Calculated properties

Q: What does r²SCAN give for NaW<sub>2</sub>O<sub>5</sub>(AsO<sub>4</sub>) in P2<sub>1</sub>2<sub>1</sub>2<sub>1</sub>?
A: The E<sub>hull</sub> is 0.0 meV per atom, the cohesive energy of the solid is 5.55 eV atom⁻¹, the density is 5.71 g/cm^3 and the E<sub>form</sub> (SOC) is -2.046 eV atom⁻¹.

Q: What does r²SCAN give for BaPdUO<sub>6</sub> in P-31c?
A: The E<sub>hull</sub> is 65 meV per atom, the cohesive energy of the solid is 5.56 eV atom⁻¹, the density is 6.49 g/cm^3 and the E<sub>form</sub> (SOC) is -2.414 eV atom⁻¹.

Task: estimate the r2SCAN+rVV10 result for AlAs<sub>3</sub>S<sub>5</sub>Cl<sub>4</sub> in P2<sub>1</sub>/m.
Answer: E<sub>hull</sub> 0.0 meV per atom, cohesive energy of the solid 3.34 eV atom⁻¹ and density 2.70 g/cm^3
Experimentally, AlAs3S5Cl4 (phase not stated) has a density of 2.64 g/cm³ (single crystal, calculated from X-ray cell).

Task: estimate the r²SCAN result for ordered Cd<sub>0.25</sub>Zn<sub>0.75</sub>S in P-43m.
Answer: E<sub>hull</sub> 18 meV per atom, cohesive energy of the solid 3.08 eV atom⁻¹ and density 4.33 g/cm^3

Q: What does r2SCAN+U+rVV10 give for Rb2HgFeBr6 in C2/m?
A: The E<sub>hull</sub> is 35 meV per atom, the density is 4.87 g/cm^3 and the E<sub>form</sub> (SOC) is -1.203 eV atom⁻¹.

Q: What does r2SCAN+rVV10 give for WOBr<sub>4</sub> in I4?
A: The E<sub>hull</sub> is 0.0 meV per atom, the cohesive energy of the solid is 3.86 eV atom⁻¹, the density is 5.50 g/cm^3 and the E<sub>form</sub> (SOC) is -0.988 eV atom⁻¹.
Measurements on it find a formation enthalpy of -130.1 kcal/mol (298 K).

Task: estimate the r²SCAN result for GaPO4 in I-4.
Answer: E<sub>hull</sub> 7 meV per atom, cohesive energy of the solid 5.24 eV atom⁻¹ and density 3.07 g/cm^3
Experiment gives GaPO4 (α-quartz homeotype, P3121) a density of 3.57 g/cm³ (single crystal, 298 K).

Task: estimate the r²SCAN result for CsTlGeF<sub>6</sub> in P312.
Answer: E<sub>hull</sub> 58 meV per atom, cohesive energy of the solid 4.01 eV atom⁻¹, density 4.45 g/cm^3 and E<sub>form</sub> (SOC) -2.659 eV atom⁻¹

Task: estimate the r²SCAN result for PbAl<sub>2</sub>GeO<sub>6</sub> in C2/c.
Answer: E<sub>hull</sub> 75 meV per atom, cohesive energy of the solid 5.50 eV atom⁻¹, density 5.06 g/cm^3 and E<sub>form</sub> (SOC) -2.368 eV atom⁻¹

Task: estimate the r²SCAN result for Ca<sub>10</sub>(AsO<sub>4</sub>)<sub>6</sub>S in P-3.
Answer: E<sub>hull</sub> 0.0 meV per atom, cohesive energy of the solid 5.17 eV atom⁻¹ and density 3.69 g/cm^3

Q: What does r²SCAN give for Cs<sub>2</sub>Pd(NO<sub>2</sub>)<sub>2</sub>Cl<sub>2</sub> in P-1?
A: The E<sub>hull</sub> is 55 meV per atom, the cohesive energy of the solid is 3.67 eV atom⁻¹ and the density is 3.31 g/cm^3.

Task: estimate the r²SCAN result for Gd<sub>2</sub>SiO<sub>5</sub> in P2<sub>1</sub>/c.
Answer: E<sub>hull</sub> 0.0 meV per atom, cohesive energy of the solid 6.93 eV atom⁻¹ and density 6.77 g/cm^3
Experimentally, Gd2SiO5 (P21/c) has a density of 6.71 g/cm³ (298 K, Ce-activated).

Task: estimate the r2SCAN+rVV10 result for Cs<sub>2</sub>NaCmAt<sub>6</sub> in Fm-3m.
Answer: E<sub>hull</sub> 26 meV per atom, density 6.07 g/cm^3, net magnetic moment 0.00 μB per formula unit and E<sub>form</sub> (SOC) -1.265 eV atom⁻¹

Q: What does r²SCAN give for YCu<sub>2</sub>InO<sub>4</sub> in P-3m1?
A: The E<sub>hull</sub> is 40 meV per atom, the cohesive energy of the solid is 5.15 eV atom⁻¹ and the density is 5.64 g/cm^3.

Q: What does r2SCAN+rVV10 give for RuSe2 in C2/m?
A: The E<sub>hull</sub> is 139 meV per atom, the cohesive energy of the solid is 4.44 eV atom⁻¹ and the density is 6.96 g/cm^3.
As measured, RuSe2 (Pa-3) has a cohesive energy of 4.59 eV per atom (heats of formation). As measured, RuSe2 (pyrite, Pa-3) has a density of 8.25 g/cm³.

Q: What does r2SCAN+U give for NaNpO(PO4) in C2/c?
A: The E<sub>hull</sub> is 22 meV per atom and the density is 5.32 g/cm^3.

Q: What does r²SCAN give for SrZnAsF in P4/nmm?
A: The E<sub>hull</sub> is 0.0 meV per atom, the cohesive energy of the solid is 3.87 eV atom⁻¹ and the density is 5.35 g/cm^3.

Task: estimate the r²SCAN result for Ba<sub>2</sub>PdH<sub>6</sub> in Cmce.
Answer: E<sub>hull</sub> 0.0 meV per atom, cohesive energy of the solid 3.04 eV atom⁻¹ and density 4.96 g/cm^3

Task: estimate the r²SCAN result for LaPO4 in Cmcm.
Answer: E<sub>hull</sub> 25 meV per atom, cohesive energy of the solid 6.39 eV atom⁻¹ and density 4.62 g/cm^3
When LaPO4 (monazite, P21/c) is measured, the density is 5.08 g/cm³ (calculated from cell).

Task: estimate the r2SCAN+U result for FeRhNbO6 in P42nm.
Answer: E<sub>hull</sub> 88 meV per atom and density 5.86 g/cm^3

Q: What does r²SCAN give for Ba<sub>2</sub>PO<sub>3</sub>N in Pnma?
A: The E<sub>hull</sub> is 0.0 meV per atom, the cohesive energy of the solid is 5.58 eV atom⁻¹ and the density is 5.44 g/cm^3.

Task: estimate the r2SCAN+rVV10 result for In(SeO3)Cl in Pbca.
Answer: E<sub>hull</sub> 0.0 meV per atom, cohesive energy of the solid 3.85 eV atom⁻¹ and density 4.60 g/cm^3

Q: What does r2SCAN+rVV10 give for Ta<sub>3</sub>TeBr<sub>4</sub>Cl<sub>3</sub> in P3m1?
A: The E<sub>hull</sub> is 1 meV per atom, the cohesive energy of the solid is 4.58 eV atom⁻¹, the density is 6.32 g/cm^3 and the E<sub>form</sub> (SOC) is -1.171 eV atom⁻¹.

Q: What does r²SCAN give for Ba<sub>2</sub>ReO<sub>5</sub> in Pnma?
A: The E<sub>hull</sub> is 0.0 meV per atom, the cohesive energy of the solid is 5.81 eV atom⁻¹, the density is 7.38 g/cm^3 and the E<sub>form</sub> (SOC) is -2.581 eV atom⁻¹.

Task: estimate the r2SCAN+rVV10 result for BaCu<sub>2</sub>SiSe<sub>4</sub> in I222.
Answer: E<sub>hull</sub> 52 meV per atom, cohesive energy of the solid 4.14 eV atom⁻¹ and density 5.09 g/cm^3
Experimentally, BaCu2SiSe4 (trigonal) has a density of 5.281 g/cm³ (single crystal, calculated from X-ray cell).

Q: What does r²SCAN give for Sr<sub>2</sub>RhRuO<sub>8</sub> in P1?
A: The E<sub>hull</sub> is 117 meV per atom, the cohesive energy of the solid is 4.75 eV atom⁻¹ and the density is 4.84 g/cm^3.

Q: What does r2SCAN+U give for FeTiNbO<sub>6</sub> in P4<sub>2</sub>nm?
A: The E<sub>hull</sub> is 23 meV per atom and the density is 4.95 g/cm^3.

Task: estimate the r2SCAN+rVV10 result for K<sub>8</sub>OBr<sub>3</sub>Cl<sub>3</sub> in R-3m.
Answer: E<sub>hull</sub> 22 meV per atom, cohesive energy of the solid 3.17 eV atom⁻¹ and density 2.21 g/cm^3

Task: estimate the r2SCAN+rVV10 result for C<sub>16</sub>H<sub>15</sub>N<sub>3</sub>OS in P-1.
Answer: E<sub>hull</sub> 218 meV per atom, cohesive energy of the solid 5.01 eV atom⁻¹ and density 1.42 g/cm^3

Q: What does r2SCAN+U give for CoSb(PO<sub>4</sub>)<sub>2</sub> in P-1?
A: The E<sub>hull</sub> is 55 meV per atom, the density is 4.14 g/cm^3 and the E<sub>form</sub> (SOC) is -2.046 eV atom⁻¹.

Q: What does r2SCAN+U give for MgV2O4 in P-1?
A: The E<sub>hull</sub> is 57 meV per atom and the density is 4.29 g/cm^3.
As measured, MgV2O4 (magnesiocoulsonite, spinel, Fd-3m) has a density of 4.31 g/cm³ (natural mineral).

Task: estimate the r2SCAN+rVV10 result for SbCl3F2 in I4.
Answer: E<sub>hull</sub> 5 meV per atom, cohesive energy of the solid 2.96 eV atom⁻¹, density 3.07 g/cm^3 and E<sub>form</sub> (SOC) -1.533 eV atom⁻¹